crystal	symmetry	functional	result
Sc₂VCo₃	P6₃/mmc	r²SCAN	worst-axis ρ_0λ 18.8 ×10⁻¹⁶ Ω m²
YPd₅Al₇	Imm2	r²SCAN	worst-axis ρ_0λ 34.8 ×10⁻¹⁶ Ω m²
Sr₂IrGa	R3m	r2SCAN+rVV10	worst-axis ρ_0λ 27.8 ×10⁻¹⁶ Ω m²
PtAu3In2	C2/m	r²SCAN	worst-axis ρ_0λ 17.5 ×10⁻¹⁶ Ω m²
LaIr₂In₅	Immm	r²SCAN	worst-axis ρ_0λ 20.4 ×10⁻¹⁶ Ω m²
SrRhSi₃	I4mm	r²SCAN	worst-axis ρ_0λ 19.0 ×10⁻¹⁶ Ω m²
Cu₂AgZn₃	P4/mmm	r²SCAN	worst-axis ρ_0λ 9.42 ×10⁻¹⁶ Ω m²
Ca₇As₃N₂	Cmmm	r2SCAN+rVV10	worst-axis ρ_0λ 78.2 ×10⁻¹⁶ Ω m²
Lu3Ge4	Cmcm	r²SCAN	worst-axis ρ_0λ 35.1 ×10⁻¹⁶ Ω m²
Sr2NiIr3Sn4	P-4m2	r²SCAN	worst-axis ρ_0λ 48.6 ×10⁻¹⁶ Ω m²
Zr₅Co₂Rh	I4/mcm	r²SCAN	worst-axis ρ_0λ 19.7 ×10⁻¹⁶ Ω m²
Ta3W	Immm	r²SCAN	worst-axis ρ_0λ 9.90 ×10⁻¹⁶ Ω m²
Nb5Pt4Zn	P4/mmm	r²SCAN	worst-axis ρ_0λ 21.2 ×10⁻¹⁶ Ω m²
Y₈Zn₂In	C2/m	r²SCAN	worst-axis ρ_0λ 47.5 ×10⁻¹⁶ Ω m²
Sr2Rh2As2N	C2/m	r²SCAN	worst-axis ρ_0λ 33.3 ×10⁻¹⁶ Ω m²
LaHfIr2Al	I-4m2	r²SCAN	worst-axis ρ_0λ 24.8 ×10⁻¹⁶ Ω m²
Ba₃Pd₄Sb₄	Pmmm	r2SCAN+rVV10	worst-axis ρ_0λ 33.3 ×10⁻¹⁶ Ω m²
Nb₃Rh₄Pd	Pmma	r²SCAN	worst-axis ρ_0λ 23.1 ×10⁻¹⁶ Ω m²
TiPd₄Al	C2/m	r²SCAN	worst-axis ρ_0λ 15.9 ×10⁻¹⁶ Ω m²
Sr₃MgZn	Cmcm	r²SCAN	worst-axis ρ_0λ 28.1 ×10⁻¹⁶ Ω m²
Ni₆IrPd	P4/mmm	r²SCAN	worst-axis ρ_0λ 9.05 ×10⁻¹⁶ Ω m²; transport spin polarization P_t 43 %
ZrRhPtCu	Pmmm	r²SCAN	worst-axis ρ_0λ 36.8 ×10⁻¹⁶ Ω m²
ZrRhCu	Imm2	r²SCAN	worst-axis ρ_0λ 24.7 ×10⁻¹⁶ Ω m²
CaNi₂Si	Cmcm	r²SCAN	worst-axis ρ_0λ 82.2 ×10⁻¹⁶ Ω m²